Calculated properties

DFT-r2SCAN run on praseodymium pentaphosphide [P2₁/m, No. 11], at 600 K finished: a-axis lattice thermal conductivity of a single 100 nm grain = 1.6 W/(m·K), lattice contribution to the thermal conductivity along b within one grain of size 100 nm = 2.8 W/(m·K), intragrain lattice thermal conductivity along c for a grain size of 100 nm = 2.2 W/(m·K)
PET-OMAD-S (machine-learned potential) run on TiSSe [Pnma, No. 62] finished: min. optical phonon freq. at Γ (imag. as negative) = 31.50 cm^-1
PET-OMat-S (machine-learned potential) run on NiPdY₄ [C2/c, No. 15] finished: volume per atom = 25.5 Å^3/atom
DFT-HSE06 run on Ca4Cu5O10 [Cmme] finished: computed direct band gap = 1.88 eV
DFT-HSE06 run on FeKRb₂OF₅ [I4mm, No. 107] finished: computed band gap = 3.61 eV
r2SCAN+rVV10 run on Tl3Nd2HoS6 [C2/m] finished: electron effective mass m* = 1.00 mₑ
DFT-r2SCAN run on Pb2UTeO8 [P21/c], (001) surface, ending in O over Pb, from the bulk band edges finished: surface electron affinity (EA) = 4.06 eV
DFT-r2SCAN run on CrV [Imma, No. 74] finished: fractional change in magnetic moment per fractional change in volume = 7.57, bulk modulus B = 110 GPa
DFT-r2SCAN run on Ga₂PtPd [P2₁, No. 4] finished: n(Ga 4p) per atom summed over filled states = 2.1, centroid of the occupied Ga 4p PDOS (EF = 0) = -4.33 eV
r2SCAN+rVV10 with HSE06 band edges run on Na2PbI4 [Cmmm], Eu on Na's site, in the growth that favours it most finished: defect formation energy E^f for a mid-gap Fermi level = 0.26 eV
HSE06 with spin–orbit coupling run on BeMgSi₂As₄ [I4̄, No. 82], n-type carriers finished: thermoelectric power at 300 K and a carrier density of 1e+18 cm⁻³ = -382 μV K⁻¹, thermoelectric power at 300 K and a carrier density of 1e+19 cm⁻³ = -199 μV K⁻¹, thermoelectric power at 300 K and a carrier density of 1e+20 cm⁻³ = -104 μV K⁻¹, thermoelectric power at 300 K and a carrier density of 1e+21 cm⁻³ = -41 μV K⁻¹
r2SCAN+U run on double perovskite WNiHoNaO₆ (remark: 4f moments left out) finished: fractional change in magnetic moment per fractional change in volume = 0.01, bulk modulus B = 152 GPa